[DFT (r2SCAN)] Tl₃TaTe₄ (space group I4̄3m): cell volume = 593.9 Å³, number of formula units Z = 2, volume per atom = 37.12 Å³
[PBEsol+U] Mg2CdZnTe4 (space group P-42m): cell volume = 257.4 Å³, number of atoms in the cell = 8
[DFT (r2SCAN)] Y₄N₂S₃ (space group Pnnm): cell volume (Z = 2) = 366.5 Å³
[DFT (r2SCAN)] Cd₄Al₆O₁₃ (space group I4̄3m): cell volume (46 atoms) = 650.9 Å³
[DFT (PBEsol)] SrCa₃Au₄P₄ (space group C2/m): cell volume = 499.4 Å³, number of formula units Z = 2
[r²SCAN+rVV10] Ca₄TiN₄ (space group P1̄): cell volume (18 atoms) = 279.5 Å³
[DFT (r2SCAN)] La3Rh3As4 (space group I-43d): cell volume = 868.8 Å³, number of atoms in the cell = 40
[rVV10] GaN: cell volume = 47.88 Å³, number of atoms in the cell = 4, volume per atom = 11.97 Å³
[DFT (PBE)] CeCuSi (space group P63/mmc): cell volume (Z = 2) = 119.7 Å³, volume per atom = 19.95 Å³
[PET-OMat-S (machine-learned potential)] PtCo₂Ni₂Al₅ (space group R3m): cell volume (hexagonal axes, Z = 3) = 375.0 Å³, volume per atom = 12.50 Å³
[MACE-MPA-0+D3(BJ) (machine-learned potential)] wurtzite ZnTe: cell volume (Z = 2) = 114.8 Å³
[DFT (PBEsol)] CoNiB (space group Fmmm): cell volume = 201.2 Å³, number of atoms in the cell = 24, volume per atom = 8.383 Å³
[DFT (r2SCAN)] AgCuCdSiS₄ (space group I4̄): cell volume (Z = 2) = 329.1 Å³, volume per atom = 20.57 Å³
[DFT (r2SCAN)] Ba₂Sc₂O₅ (space group P4/mmm): cell volume (Z = 1) = 141.9 Å³
[DFT (PBEsol)] Sn₃PbSe₂Te₂ (space group Imm2): cell volume (16 atoms) = 467.2 Å³
[DFT (PBE)] In4GaNAs4 (space group I-4m2): cell volume (Z = 2) = 510.6 Å³
[r²SCAN+D3(BJ)] HfZrPtS₆ (space group P3m1): cell volume (9 atoms) = 190.7 Å³
[DFT (PBEsol)] BaPd2Si (space group R-3m): cell volume (hexagonal axes, 12 atoms) = 263.2 Å³, volume per atom = 21.94 Å³
[MACE-MPA-0 (machine-learned potential)] BaSrRuO₄ (space group I4mm): cell volume (14 atoms) = 209.8 Å³
[hybrid DFT (HSE06)] Sc₂In₄O₉ (space group P3̄c1): cell volume (Z = 2) = 370.5 Å³
[DFT (r2SCAN)] TiRuPtAl (space group P4mm): cell volume = 57.85 Å³, number of formula units Z = 1
[CHGNet 0.3.0 (machine-learned potential)] half-Heusler LuPtBi: cell volume = 298.0 Å³, number of formula units Z = 4
[DFT (r2SCAN)] BaGaSn₂ (space group P4/nmm): cell volume = 252.1 Å³, number of formula units Z = 2
[DFT (PBEsol)] In5PAs4 (space group R3m): cell volume (hexagonal axes) = 830.2 Å³, number of formula units Z = 3, volume per atom = 27.67 Å³
[r²SCAN+rVV10] CuC10N2H6I4Cl2 (space group P-1): cell volume (25 atoms) = 434.5 Å³
[HISS] Mn₂Ge (space group P6₃/mmc) (remark: doubtful): cell volume (6 atoms) = 105.5 Å³
[DFT (r2SCAN)] ZrCrPd₁₄ (space group P4/mmm): cell volume (16 atoms) = 242.9 Å³, volume per atom = 15.18 Å³
[DFT (r2SCAN)] LiBaRuF6 (space group P21/c): cell volume (Z = 4) = 491.4 Å³
[DFT (r2SCAN)] PbZn₄S₄Te (space group R3m): cell volume (hexagonal axes, 30 atoms) = 713.3 Å³
[r²SCAN+rVV10] NiCu₂ (space group C2/m): cell volume = 130.9 Å³, number of formula units Z = 4, volume per atom = 10.91 Å³
[DFT (PBE)] YGa (space group Cmcm): cell volume (8 atoms) = 193.0 Å³, volume per atom = 24.13 Å³
[DFT-LDA] CaCd₂O₃ (space group P3̄m1): cell volume (6 atoms) = 75.49 Å³